First-principles data

At the r²SCAN+rVV10 with HSE06 band edges level, a V_{As} center in orpiment (As2S3) (4e Wyckoff site, (x, y, z) = (0.38, 0.18, 0.01)) shows a zero-phonon energy for electron capture at a centre of charge 0 of 1.37 eV, a Franck-Condon shift d_FC for capture of an electron by a center of charge 0 of 0.95 eV, an average phonon energy ⟨ħω⟩ for electron trapping at a defect of charge 0 of 12 meV, a lower bound to the Huang-Rhys S factor for electron capture at a centre in charge state 0 of 75.9 and a classical electron capture barrier for charge state 0 of 0.05 eV.